Simulation summary

When Ni3InGa2 (P6/mmm) is calculated with r²SCAN, the Fermi-level density of states is 0.45 per eV per atom.

We ran PBEsol on MoSi5C6 (P3m1) and found that its N(E) within ~0.4 eV of EF is 0.184 states/eV per atom, its polycrystalline shear modulus in the Voigt-Reuss-Hill approximation is 151.1 GPa, its Hill Young's modulus EH is 369.9 GPa, its C11 is 455.3 GPa, its C12 is 125.0 GPa and its C13 is 85.20 GPa.